Calculated properties

CaV4O8 [R-3m]; PBE (remark: another spin order may be lower); magnetic moment per formula unit: 4.86 μB